Simulation summary

With r2SCAN+rVV10, we obtain for Sn₃Te₃Se (space group P2₁/m) a calculated band gap with spin-orbit coupling of 0.00 eV.
Calculations on Y₅Ta₂O₁₂ (space group C2/m) with r2SCAN meta-GGA yield a calculated band gap with spin-orbit coupling of 0.00 eV.